Simulation summary

With DFT-r2SCAN, we obtain for AgH3F4 (space group R-3c) a hole effective mass in the ab plane of 4.6 m₀ and a mh* along c of 10 m₀.
With DFT-r2SCAN, we obtain for BNi3Y (space group Imma) an yttrium 4d density of states at the Fermi energy per eV per yttrium atom of 0.50, a nickel 3d density of states at the Fermi energy per eV per nickel atom of 0.44 and a boron 2p density of states at the Fermi energy per eV per boron atom of 0.33.
Calculations on Rb2NbSeCl5 (space group I4mm) with DFT-HSE06 yield a theoretical min. direct gap of 2.730 eV and a median optical excitation energy of 8.327 eV.
Calculations on C11H15BF2 (space group P-1) with r2SCAN+rVV10 yield an elastic constant C44 of 6.6 GPa, an elastic constant C55 of 13.2 GPa, an elastic constant C66 of 8.5 GPa, an elastic constant C14 of -2.5 GPa, an elastic constant C15 of -5.8 GPa and an elastic constant C16 of 3.6 GPa.
Calculations on NaAlW2O8 (space group P-3m1) with DFT-PBEsol yield a softest optical mode frequency at q = 0 (negative if unstable) of 47.93 1/cm, a ⟨ε∞⟩ of 3.161, a photon energy at which the absorption coefficient reaches 10 μm⁻¹ of 4.733 eV, a R(589 nm) of 11.90 %, a n at 589 nm of 2.054 and an imaginary refractive index (589 nm) of 0.000. As measured, NaAlW2O8 (orthorhombic) has a refractive index of 1.658 (at 589 nm, least principal value).
With DFT-HSE06, we obtain for Br3I2LiTl4 (space group C2/m) a theoretical energy gap of 3.27 eV.
With DFT-PBEsol, we obtain for CaGe6Pt2Sr (space group Amm2) an atomic volume of 19.9 A^3/atom.
With r2SCAN+rVV10, we obtain for C4H6ClCuN10 (space group P2/c) (remark: has imaginary modes; without LO-TO splitting) an ω_max(Γ) of 3172 1/cm.
With DFT-r2SCAN, we obtain for Ba2O5S (space group C2/m) a sulfur electric field gradient (Vzz) of -0.86 ×10²¹ V/m², an EFG asymmetry (S) of 0.55, a S quadrupolar coupling constant CQ (absolute value) of 1.45 MHz and a highest NQR transition frequency for S of 0.759 MHz.
With r2SCAN+rVV10 with HSE06 band edges, we obtain for fcc Ag(100) deposited on tetragonal RbN3(112) (remark: this method failed a lab check: a barrier's change between two metals on one substrate) an electron injection barrier of 2.87 eV and a hole injection barrier of 2.68 eV.
Calculations on CaGeZn (space group Pnma) with DFT-r2SCAN yield a calcium 3d density of states at the Fermi energy per eV per calcium atom of 0.13, a zinc 3d density of states at the Fermi energy per eV per zinc atom of 0.004, a germanium 4s density of states at the Fermi energy per eV per germanium atom of 0.007 and a germanium 4p density of states at the Fermi energy per eV per germanium atom of 0.12.
With r2SCAN+rVV10, we obtain for Ge0.34As0.29Se0.37 glass (remark: a learned potential made the glass) an electronic dielectric constant of 11.1 and a static dielectric constant ε0 of 15.9.